Computed values

1. InSiAsO6 (P312), temperature: 300: HSE lattice thermal conductivity along c at 300 K by the Boltzmann equation in HSE06 16.16 W/(m K)
2. Mg3MnIr2 (Fd-3m): r²SCAN states at the Fermi level 0.25 per eV per atom